Calculated properties

formula & space group & case & method & remark & result \\
\hline
Ba2 O6 Sb1 Sm1 & #225 & 121Sb Mössbauer resonance & DFT (r2SCAN) & - & chemical isomer shift of antimony with respect to InSb 8.35 mm/s; e²qQ for Sb 0.00 mm/s \\
LaMnRuC$_{2}$ (lanthanum manganese ruthenium carbide) & #119 & - & DFT (r2SCAN) & - & elastic constant C$_{11}$ 255 GPa; elastic constant C$_{12}$ 112 GPa; elastic constant C$_{13}$ 90.9 GPa; elastic constant C$_{33}$ 229 GPa; elastic constant C$_{44}$ 35.2 GPa; elastic constant C$_{66}$ 135 GPa \\
intermetallic Ti$_{3}$NiRh$_{2}$ & #123 & - & DFT (PBEsol) & without LO-TO splitting & highest optical phonon frequency at Γ 264 1/cm \\
La6IrGe2 & P-62m & - & DFT (r2SCAN) & - & real part of the dielectric function at 633 nm -1.4; ε$_{2}$ at 633 nm 17 \\